Calculated properties

DFT (r2SCAN) run on SmZnGa [P63/mmc] finished: interband part of Im ε(ω) at a photon energy of 0.5 eV = 113, interband part of Im ε(ω) at a photon energy of 0.75 eV = 30, interband part of Im ε(ω) at a photon energy of 1 eV = 19, interband part of Im ε(ω) at a photon energy of 1.25 eV = 25, interband part of Im ε(ω) at a photon energy of 1.5 eV = 22, interband part of Im ε(ω) at a photon energy of 2 eV = 12
DFT (r2SCAN) run on HfRuRhGe [I-4m2] finished: interband part of Im ε(ω) at a photon energy of 0.5 eV = 4.2, interband part of Im ε(ω) at a photon energy of 0.75 eV = 3.5, interband part of Im ε(ω) at a photon energy of 1 eV = 5.4, interband part of Im ε(ω) at a photon energy of 1.25 eV = 11, interband part of Im ε(ω) at a photon energy of 1.5 eV = 13, interband part of Im ε(ω) at a photon energy of 2 eV = 18
DFT (r2SCAN) run on Y2Ni3PdSi4 [P-4m2, No. 115] finished: interband part of Im ε(ω) at a photon energy of 3 eV = 11, interband part of Im ε(ω) at a photon energy of 5 eV = 7.9
DFT (r2SCAN) run on Y3RhIn5 [P-62m, No. 189] finished: interband part of Im ε(ω) at a photon energy of 3 eV = 16, interband part of Im ε(ω) at a photon energy of 5 eV = 7.8
r2SCAN+rVV10 run on Y5Ge2Bi2 [Cmce, No. 64] finished: interband part of Im ε(ω) at a photon energy of 3 eV = 10, interband part of Im ε(ω) at a photon energy of 5 eV = 10
DFT (r2SCAN) run on MgIrCuGa [F-43m] finished: interband part of Im ε(ω) at a photon energy of 0.5 eV = 40, interband part of Im ε(ω) at a photon energy of 0.75 eV = 50, interband part of Im ε(ω) at a photon energy of 1 eV = 28, interband part of Im ε(ω) at a photon energy of 1.25 eV = 15, interband part of Im ε(ω) at a photon energy of 1.5 eV = 7.5, interband part of Im ε(ω) at a photon energy of 2 eV = 7.9
DFT (r2SCAN) run on Y2PdZn3Al4 [P-4m2] finished: interband part of Im ε(ω) at a photon energy of 3 eV = 14, interband part of Im ε(ω) at a photon energy of 5 eV = 7.5
DFT (r2SCAN) run on Zr2Si2SeS [P4mm, No. 99] finished: interband part of Im ε(ω) at a photon energy of 3 eV = 13, interband part of Im ε(ω) at a photon energy of 5 eV = 14
DFT (r2SCAN) run on Sc4HfAg3 [P4/mmm, No. 123] finished: interband part of Im ε(ω) at a photon energy of 0.5 eV = 62, interband part of Im ε(ω) at a photon energy of 0.75 eV = 47, interband part of Im ε(ω) at a photon energy of 1 eV = 25, interband part of Im ε(ω) at a photon energy of 1.25 eV = 21, interband part of Im ε(ω) at a photon energy of 1.5 eV = 13, interband part of Im ε(ω) at a photon energy of 2 eV = 9.1
r2SCAN+rVV10 run on La6Si2AsTe3 [C2/m, No. 12] finished: interband part of Im ε(ω) at a photon energy of 3 eV = 9.1, interband part of Im ε(ω) at a photon energy of 5 eV = 9.0
DFT (r2SCAN) run on Hf2Pd4Au3 [C2/m, No. 12] finished: interband part of Im ε(ω) at a photon energy of 3 eV = 17, interband part of Im ε(ω) at a photon energy of 5 eV = 10
DFT (r2SCAN) run on Ti2Sb [Pnma, No. 62] finished: interband part of Im ε(ω) at a photon energy of 0.5 eV = 68, interband part of Im ε(ω) at a photon energy of 0.75 eV = 35, interband part of Im ε(ω) at a photon energy of 1 eV = 30, interband part of Im ε(ω) at a photon energy of 1.25 eV = 27, interband part of Im ε(ω) at a photon energy of 1.5 eV = 25, interband part of Im ε(ω) at a photon energy of 2 eV = 19
DFT (r2SCAN) run on Y3Ir3In2Sn [Amm2] finished: interband part of Im ε(ω) at a photon energy of 0.5 eV = 59, interband part of Im ε(ω) at a photon energy of 0.75 eV = 48, interband part of Im ε(ω) at a photon energy of 1 eV = 36, interband part of Im ε(ω) at a photon energy of 1.25 eV = 25, interband part of Im ε(ω) at a photon energy of 1.5 eV = 21, interband part of Im ε(ω) at a photon energy of 2 eV = 11
DFT (r2SCAN) run on Hf2AuGa2 [P4/mbm] finished: interband part of Im ε(ω) at a photon energy of 0.5 eV = 14, interband part of Im ε(ω) at a photon energy of 0.75 eV = 34, interband part of Im ε(ω) at a photon energy of 1 eV = 22, interband part of Im ε(ω) at a photon energy of 1.25 eV = 23, interband part of Im ε(ω) at a photon energy of 1.5 eV = 21, interband part of Im ε(ω) at a photon energy of 2 eV = 21
DFT (r2SCAN) run on La2Ni4AgAs3 [P-4m2, No. 115] finished: interband part of Im ε(ω) at a photon energy of 0.5 eV = 65, interband part of Im ε(ω) at a photon energy of 0.75 eV = 26, interband part of Im ε(ω) at a photon energy of 1 eV = 21, interband part of Im ε(ω) at a photon energy of 1.25 eV = 21, interband part of Im ε(ω) at a photon energy of 1.5 eV = 18, interband part of Im ε(ω) at a photon energy of 2 eV = 16
DFT (r2SCAN) run on CsAuGa2 [Cmcm] finished: interband part of Im ε(ω) at a photon energy of 0.5 eV = 41, interband part of Im ε(ω) at a photon energy of 0.75 eV = 39, interband part of Im ε(ω) at a photon energy of 1 eV = 21, interband part of Im ε(ω) at a photon energy of 1.25 eV = 14, interband part of Im ε(ω) at a photon energy of 1.5 eV = 17, interband part of Im ε(ω) at a photon energy of 2 eV = 8.9
DFT (r2SCAN) run on Ti2Fe3 [I4/mmm, No. 139] finished: interband part of Im ε(ω) at a photon energy of 0.5 eV = 54, interband part of Im ε(ω) at a photon energy of 0.75 eV = 43, interband part of Im ε(ω) at a photon energy of 1 eV = 33, interband part of Im ε(ω) at a photon energy of 1.25 eV = 31, interband part of Im ε(ω) at a photon energy of 1.5 eV = 27, interband part of Im ε(ω) at a photon energy of 2 eV = 20
r2SCAN+rVV10 run on Ba2MgIn2Sb4 [C2/m] finished: interband part of Im ε(ω) at a photon energy of 3 eV = 16, interband part of Im ε(ω) at a photon energy of 5 eV = 7.4
DFT (r2SCAN) run on Sc4Sb3P [Cmmm, No. 65] finished: interband part of Im ε(ω) at a photon energy of 3 eV = 17, interband part of Im ε(ω) at a photon energy of 5 eV = 7.7
DFT (r2SCAN) run on CaPt2O4 [P4_2/mmc, No. 131] finished: interband part of Im ε(ω) at a photon energy of 3 eV = 3.0, interband part of Im ε(ω) at a photon energy of 5 eV = 3.8
DFT (r2SCAN) run on BaPt3As [Cmcm] finished: interband part of Im ε(ω) at a photon energy of 0.5 eV = 37, interband part of Im ε(ω) at a photon energy of 0.75 eV = 31, interband part of Im ε(ω) at a photon energy of 1 eV = 30, interband part of Im ε(ω) at a photon energy of 1.25 eV = 21, interband part of Im ε(ω) at a photon energy of 1.5 eV = 19, interband part of Im ε(ω) at a photon energy of 2 eV = 16
DFT (r2SCAN) run on TaMo5 [P4/mmm, No. 123] finished: interband part of Im ε(ω) at a photon energy of 0.5 eV = 33, interband part of Im ε(ω) at a photon energy of 0.75 eV = 23, interband part of Im ε(ω) at a photon energy of 1 eV = 31, interband part of Im ε(ω) at a photon energy of 1.25 eV = 35, interband part of Im ε(ω) at a photon energy of 1.5 eV = 34, interband part of Im ε(ω) at a photon energy of 2 eV = 26
DFT (r2SCAN) run on Ir3PtCu2B3 [Amm2, No. 38] finished: interband part of Im ε(ω) at a photon energy of 0.5 eV = 38, interband part of Im ε(ω) at a photon energy of 0.75 eV = 29, interband part of Im ε(ω) at a photon energy of 1 eV = 25, interband part of Im ε(ω) at a photon energy of 1.25 eV = 25, interband part of Im ε(ω) at a photon energy of 1.5 eV = 26, interband part of Im ε(ω) at a photon energy of 2 eV = 21
DFT (r2SCAN) run on Hf2ZrIrAu2Ga3 [Amm2] finished: interband part of Im ε(ω) at a photon energy of 0.5 eV = 39, interband part of Im ε(ω) at a photon energy of 0.75 eV = 37, interband part of Im ε(ω) at a photon energy of 1 eV = 33, interband part of Im ε(ω) at a photon energy of 1.25 eV = 23, interband part of Im ε(ω) at a photon energy of 1.5 eV = 19, interband part of Im ε(ω) at a photon energy of 2 eV = 18